DFT results

Task: estimate the r²SCAN+rVV10 result for Cs3Ag2PdBr9 (space group P-3m1).
Answer: V_zz at the Ag nucleus 0.60 ×10²¹ V/m² and η_Q(Ag) 0.00

Task: estimate the HSE06 hybrid DFT result for the complex formed by a Si antisite on the N site and an interstitial O atom (Si_N–Oᵢ) in β-N₄Si₃ (remark: Si_N–O_i can rearrange into a lower defect).
Answer: metastable (0/−) level relative to the valence band maximum 2.16 eV, metastable (0/−) level's depth below the conduction band minimum 3.61 eV, metastable (−/2−) level relative to the valence band maximum 5.60 eV, metastable (−/2−) level's depth below the conduction band minimum 0.18 eV, metastable (2−/3−) level relative to the valence band maximum 4.14 eV and metastable (2−/3−) level's depth below the conduction band minimum 1.64 eV

Task: estimate the r2SCAN meta-GGA result for cubic MgScZn₄ (space group F4̄3m, #216).
Answer: Zn–Zn nearest-neighbor distance 2.57 Å, d_NN(Mg–Zn) 3.03 Å and d_NN(Sc–Zn) 3.03 Å

Q: What does DFT (PBEsol) give for orthorhombic BFeNi₂ (space group Pnma, #62) (+1% biaxial strain in the (001) plane)?
A: The magnetic moment is 0.69 Bohr magnetons per atom.

Task: estimate the r2SCAN meta-GGA result for MoCoIr2 (space group Amm2) (remark: metallic, and in good metals electrons carry most of the heat).
Answer: B/G 1.90, speed of sound (longitudinal) 5.64 km s⁻¹, transverse wave speed c_T 3.14 km s⁻¹, average speed of sound 3.49 km s⁻¹, θ_Debye 435 K and minimum lattice thermal conductivity 1.2 W/m·K

Task: estimate the r²SCAN+rVV10 result for AlN(0001)A with an InS(101) overlayer.
Answer: interface separation energy 2.34 J/m^2, closest atomic contact across the interface 2.14 Å and interfacial dipole shift 1.49 eV

Task: estimate the r2SCAN meta-GGA result for cubic CuPdPtSn (space group F4̄3m, #216).
Answer: density of states at the Fermi energy 0.37 per eV per atom

Q: What does HSEsol give for Y6MoO12 (space group R-3) (+3% uniaxial strain along [11-20], other dimensions held)?
A: The computed E_g^dir is 3.708 eV.